DFT results

Task: estimate the DFT-r2SCAN result for BaPb2BrF5 (P4/nmm, tetragonal).
Answer: 298 K rms displacement ⟨u_c²⟩^(1/2) of fluorine atoms 0.130 angstrom and rms thermal displacement of F atoms normal to the c axis at 298 K 0.132 angstrom

Task: estimate the DFT-r2SCAN result for CdZn2SSe2 (Imm2, orthorhombic).
Answer: calculated Eg^dir 1.692 eV

Task: estimate the DFT-r2SCAN result for the neutral v_Zn defect in Cu2ZnSiTeSe3 (Cm, monoclinic) (Zn-rich).
Answer: E_f 1.13 eV

Task: estimate the DFT-r2SCAN result for Sc2N (R-3m).
Answer: ε1 at 633 nm 0.87 and imaginary part of the dielectric function at 633 nm 7.6

Task: estimate the DFT-r2SCAN result for LaYRu (P21/c, monoclinic).
Answer: free-carrier plasma energy without interband screening 1.74 eV, lowest principal unscreened plasma frequency 1.57 eV, lowest plasmon energy ħω_pl 11.05 eV, solar absorptance of an opaque sample 46 %, VLT (10 nm film) 24 % and hyperbolic bandwidth 0.00 eV

Task: estimate the r²SCAN shifted to the HSE06 gap result for Bi14Mo5O36 (C2).
Answer: absorption threshold for vertical transitions at α = 1 μm⁻¹ 3.71 eV, calculated energy difference ΔE (absorption onset minus band gap) 0.07 eV, absorption threshold for vertical transitions at α = 10 μm⁻¹ 4.25 eV, linear absorption coefficient (direct transitions, 589 nm) 0.00 per μm and limiting efficiency of a 0.5-micrometre-thick solar cell based on the direct absorption spectrum 0.5 %

Q: What does r²SCAN + SOC give for AgMg2InS4 (I-42m)?
A: The magnitude of the valence-band spin splitting is 0.00 meV and the energy separation of the spin-split conduction bands is 0.00 meV.

Task: estimate the DFT-PBEsol result for reidite (zirconium silicate).
Answer: frequency of the lowest Γ-point optical mode (negative values denote imaginary frequencies) 196.8 cm-1

Q: What does r²SCAN+rVV10 give for a (131) slab of Ca2Pd2Ge (Cmce, orthorhombic)?
A: The work function is 3.42 eV.

Q: What does DFT-r2SCAN give for the (11-1) surface of BaW2O6 (C2/m)?
A: The surface ionization potential is 4.87 eV.

Q: What does DFT-r2SCAN give for Ba2AuF6 (Cmce)?
A: The fully spin-polarised energy range at the top of the valence band is 1.43 eV and the width of the fully spin-polarized energy window above the CBM is 1.68 eV.

Task: estimate the DFT-r2SCAN result for Ti2NbV2B6 (Cmmm, orthorhombic).
Answer: plasma energy 3.30 eV, √⟨v_F²⟩ 4.10 ×10⁵ m/s, ρ0 × λ 19.6 ×10⁻¹⁶ Ω m², ħω_p,min 2.82 eV, largest principal plasma frequency 3.88 eV and resistivity scaling figure of merit ρλ for the best axis 14.9 ×10⁻¹⁶ Ω m²